compound  symmetry  functional  remark  result
InScZnO4  R3m  LDA  -  cell volume (hexagonal axes, 21 atoms) 257.7 Å³
BN  F-43m  GFN1-xTB (tight binding)  -  unit cell volume 47.12 Å³; number of formula units Z 4
Ti₅C₂N₃  Immm, No. 71  BEEF-vdW  -  unit-cell volume (20 atoms) 197.1 Å³; volume per atom 9.853 Å³
tetragonal pentamolybdenum trisilicide  -  r²SCAN  -  unit cell volume 455.0 Å³; number of atoms in the cell 32; volume per atom 14.22 Å³
tongbaite (chrome carbide)  -  r²SCAN  -  conventional cell volume 178.2 Å³; number of formula units Z 4
ScZr2HgN  P4/mmm  PBEsol  -  unit cell volume 86.63 Å³; number of formula units Z 1
hafnium molybdenum titanium oxide Hf₂MoTiO₈  Pm, No. 6  MACE-MPA-0 (machine-learned potential)  not the ground state  unit cell volume 135.5 Å³; number of atoms in the cell 12
CdIn₂GeSb₄  I-42m, No. 121  PET-OMat-S+D3(BJ) (machine-learned potential)  -  unit cell volume (16 atoms) 532.5 Å³